PtGeSi (space group Imm2) by OFR2 → density of states N(E) averaged over approximately EF ± 0.2 eV 0.417 states/eV per atom, mean carrier speed at the Fermi energy 8.448 10⁵ m/s
C₂₈H₂₄O₄ (space group P-1) by r2SCAN+rVV10 shifted to the HSE06 gap → 589 nm refractive index along an indicatrix axis inclined at 41° to b 1.69, n (λ = 589 nm, E at 32° to c) 1.91, refractive index at 589 nm for light polarized at 55° to a 2.21